First-principles data

When monoclinic Y4AlFe3I4 [No. 8] is calculated with SevenNet-0 (machine-learned potential) (remark: doubtful: it includes the strain energy of another functional's geometry), the energy of mixing ΔE_mix (reference states: YAlI and YFeI, both in space group P-3m1) is -11.15 meV atom⁻¹.